Calculated properties

Zr3Cd2B4 (space group P-3m1); r2SCAN; total magnetic moment per formula unit 0.00 μB
TmCrGe (space group P-6m2); r2SCAN (remark: 4f moments left out); total spin moment per formula unit 0.00 μB
(CSF4)(C2F4)5 (space group P1); rev-vdW-DF2; total magnetization 0.00 μB per formula unit
MnCrGa2 (space group Fm-3m); PBE (remark: another spin order may be lower); magnetic moment 4.45 μB/formula unit
Li6PbZnGa4F24 (space group P312); r2SCAN+rVV10; magnetic moment 0.00 μB/formula unit
Cr2AlC MAX phase (space group P63/mmc); r2SCAN0; total spin moment per formula unit 5.74 μB
kröhnkite-type Na2Mn(SO4)2·2H2O; r2SCAN+U; total magnetic moment 0.00 μB per formula unit
V2Pt3S5Se5 (space group P3m1); r2SCAN+D3(BJ) (remark: another spin order may be lower); total magnetization 2.26 μB per formula unit
GdNi2P2 (space group I4/mmm); HSE06 (remark: doubtful: the run may have ended in a false, metastable or unconverged electronic or spin state; other calculations of this phase find no net moment); total magnetization 6.93 μB per formula unit
VSi3C4 (space group R3m); r2SCAN (remark: another spin order may be lower); total magnetization 0.96 μB per formula unit
Mg8Ni3O12 (space group P3_112); r2SCAN+U (remark: the magnetic order is undecided); magnetic moment 4.00 μB/formula unit
YbFe2O4 (space group R-3m); rev-vdW-DF2 (remark: 4f moments left out); net magnetic moment 8.02 μB/formula unit
CoMn (space group P4/mmm); r2SCAN+SOC (remark: other calculations of this phase find no net moment); magnetic moment 1.08 μB/formula unit
Rb4AuO4 (space group I4/m); r2SCAN (remark: the magnetic order is undecided); net moment m per formula unit 1.00 Bohr magnetons
Sr3LaRuZnO8 (space group Amm2); HLE16 (remark: other calculations of this phase find no net moment); magnetic moment 3.00 μB/formula unit
Cu4ZrSe4 (space group P2/m); r2SCAN; magnetic moment 0.00 μB/formula unit